DFT results

| compound | symmetry | case | method | remark | result |
|---|---|---|---|---|---|
| LuAgSi | P-62m | electrons | HSE06 + SOC | - | Seebeck coefficient at 600 K (doping 1e+18 per cm³) -18 μV/K; Seebeck coefficient at 600 K (doping 1e+19 per cm³) -18 μV/K; Seebeck coefficient at 600 K (doping 1e+20 per cm³) -21 μV/K; Seebeck coefficient at 600 K (doping 1e+21 per cm³) -23 μV/K |
| BiCu3S3 | P2_12_12_1 | N dopant on a S site (NS), Wyckoff site 4a, x = 0.1, y = 0.83, z = 0.06 | r²SCAN with HSE06 band edges | - | transition level above valence band (0/-1) 0.76 eV; transition level below conduction band (0/-1) 0.95 eV |
| NbOBr3 | P-421m | - | r²SCAN+rVV10 | - | rms displacement along one axis at 0 K (Nb) 0.039 Å; rms displacement along one axis at 0 K (O) 0.063 Å; rms displacement along one axis at 0 K (Br) 0.052 Å |
| chalcopyrite LiAlTe2 | - | - | derived from G₀W₀@HSE06 | - | widening of HSE06's gap by G0W0 0.77 eV |
| MgNiTi(PO4)3 | R3c | - | r²SCAN+U | - | quadrupole coupling size (Ni) 2.51 MHz; highest NQR line (Ni) 1.25 MHz; field gradient Vzz (Ti) 0.27 ×10²¹ V/m²; field gradient's asymmetry (Ti) 0.00; quadrupole coupling size (Ti) 1.59 MHz; highest NQR line (Ti) 0.340 MHz |
| V2MoCr | Fm-3m | - | DFT-HSE06 | - | lowest optical phonon at the zone centre (negative if imaginary) 249.4 cm⁻¹ |
| Am2Hf2O7 | Fd-3m | - | DFT-r2SCAN | - | field gradient Vzz (Hf) 31.9 ×10²¹ V/m²; field gradient's asymmetry (Hf) 0.00; quadrupole coupling size (Hf) 2599 MHz; highest NQR line (Hf) 557 MHz |
| TiFe3 | Cmcm | - | DFT-r2SCAN | - | plasma frequency 4.65 eV; rms Fermi velocity 4.10 ×10⁵ m/s; resistivity times mean free path 10.4 ×10⁻¹⁶ Ω m²; lowest plasma frequency 4.38 eV; highest plasma frequency 4.97 eV; resistivity times mean free path along best axis 9.20 ×10⁻¹⁶ Ω m² |
| Hg3BeTe4 | I-42m | Hg vacancy, site 2a at 0 0 0 | DFT-HSE06 | further charges may be stable | transition level above valence band (+2/-2) 0.13 eV; transition level below conduction band (+2/-2) 0.73 eV |
| BaMg2AuZn | I4mm | - | DFT-PBEsol | - | density of states within about 0.2 eV of the Fermi level 0.690 states/eV per atom; shear modulus (Hill average) 11.25 GPa; Young's modulus (Hill average) 31.07 GPa; elastic constant C11 48.97 GPa; elastic constant C12 39.75 GPa; elastic constant C13 39.48 GPa |
| Y2CoC4 | Ibam | - | DFT-r2SCAN | - | field gradient Vzz (Y) 3.29 ×10²¹ V/m²; field gradient's asymmetry (Y) 0.27; field gradient Vzz (Co) -4.74 ×10²¹ V/m²; field gradient's asymmetry (Co) 0.02; quadrupole coupling size (Co) 48.1 MHz; highest NQR line (Co) 10.3 MHz |
| CuHg2AlTe4(110) surface | Pmn2_1 | - | the study of adsorption in HSE06+D4 (starting from r²SCAN's structures) | - | adsorption energy of CO by HSE06+D4 -0.51 eV |